Calculated properties

Calculations on Al2CuIr2NiTi2 (P-4m2) with DFT (r2SCAN) yield a mean Bader effective charge QB of Ti of 1.51 e, a mean Bader effective charge QB of Ni of -0.61 e, a mean Bader effective charge QB of Ir of -2.85 e, a mean Bader effective charge QB of Cu of -0.53 e and a mean Bader effective charge QB of Al of 1.92 e.